Simulation summary

Crystal & Space group & Functional & Remark & Net moment per formula unit [μB] \\
\hline
ZnFeO2 & P4/mmm & HSEsol & another spin order may be lower & 4.04 \\
LiTaIrGa & F-43m & DFT-HSE06 & - & 0.00 \\